With HSE06, we obtain for V2O5 (Pmmn) a volume of the unit cell of 193.5 Å³ and a number of formula units Z of 2.
Calculations on Rb₂HPO₄·2H₂O (P2₁/c) with r2SCAN yield a volume of the unit cell of 691.6 Å³, a number of atoms in the cell of 56 and a volume per atom of 12.35 Å³.